Crystal  Symmetry  System  Functional  Remark  Result  lab value
rhombohedral Al2O3 (aluminum oxide)  R-3c  temperature: 300  Boltzmann equation in PET-MAD, on a structure that the potential relaxed and DFT didn't  -  average κL at 300 K (MLIP, BTE) 31.24 W m⁻¹ K⁻¹; lattice thermal conductivity along the most conductive direction at 300 K from the Boltzmann transport equation with a machine-learned potential 33.78 W m⁻¹ K⁻¹; smallest principal value of the MLIP-based BTE lattice thermal conductivity tensor at 300 K 29.97 W m⁻¹ K⁻¹; highest-to-lowest directional ratio of lattice thermal conductivity κl at 300 K obtained by solving the BTE with a machine learning potential (MLP) 1.13; mean phonon thermal conductivity κph at 300 K for isotopically pure material (Boltzmann transport, machine-learned force field) 31.28 W m⁻¹ K⁻¹; mean frequency-normalised phonon linewidth at 300 K from MLIP-based Boltzmann transport 0.84 %  thermal conductivity 30 W/(m K) (α, 298 K)
HfSiO4  P-4m2  -  GW (G0W0 from PBE)  -  calculated direct gap Eg,dir 4.260 eV  -
monoclinic MgHf2Zr3N6  C2/m  -  r2SCAN meta-GGA  -  Hf 5d partial density of states at the Fermi level per eV per Hf atom 0.32; Zr 4d partial density of states at the Fermi level per eV per Zr atom 0.55; N 2p partial density of states at the Fermi level per eV per N atom 0.097  -
monoclinic AuTaO3(110) slab  C2/m  -  HSE06, as a correction to r2SCAN+rVV10  about 0.3 eV less on a face of like energy  surface ionization energy (HSE06) 6.72 eV; HSE06 electron affinity of the most stable surface 4.14 eV  -
tetragonal Ba2ZnN2  I4/mmm  v_Zn, in the growth limit that most favours this defect  r2SCAN with HSE06 band edges  -  formation energy E_f of the defect with charge +4 for a Fermi level at the top of the valence band -1.30 eV; formation energy E_f of the defect with charge +3 for a Fermi level at the top of the valence band -1.32 eV; formation energy E_f of the defect with charge +2 for a Fermi level at the top of the valence band -0.94 eV; formation energy E_f of the defect with charge 0 for a Fermi level at the top of the valence band 1.34 eV  -
monoclinic AgCuGa2Te2Se2  C2  -  r2SCAN+rVV10  -  volume 25.6 Å³ per atom  -
Rb3AuI2  Immm  -  HSE06 hybrid DFT  -  calculated VBM–CBM gap 3.95 eV  -
HfTcSb  I4/mmm  -  r2SCAN meta-GGA  -  calculated VBM–CBM gap 0.00 eV  -
orthorhombic Sr2GaTiS5  Cmc21  -  r2SCAN meta-GGA  -  convex hull distance ΔE_hull 42 meV per atom; cohesive energy 4.65 eV atom⁻¹; D_calc 3.74 g/cm³  -
tetragonal MgPd2Al2  P4/mbm  -  r2SCAN meta-GGA  -  elastic stiffness C11 204 GPa; elastic stiffness C12 92.8 GPa; elastic stiffness C13 95.8 GPa; elastic stiffness C33 179 GPa; elastic stiffness C44 61.7 GPa; elastic stiffness C66 51.9 GPa  -
rhombohedral La2O3 (lanthana)  R-3c  T = 300 K  r2SCAN meta-GGA  -  κph ∥ a 5.7 W m⁻¹ K⁻¹; κL along b 5.7 W m⁻¹ K⁻¹; κL along c 4.6 W m⁻¹ K⁻¹  -
triclinic PdAu3Zn  P-1  -  r2SCAN meta-GGA  -  occupation n_4d per Pd atom 9.5; DOS-weighted average of E − EF over occupied Pd 4d states -2.50 eV; occupation n_5d per Au atom 9.8; DOS-weighted average of E − EF over occupied Au 5d states -4.57 eV; occupation n_3d per Zn atom 10; DOS-weighted average of E − EF over occupied Zn 3d states -7.61 eV  -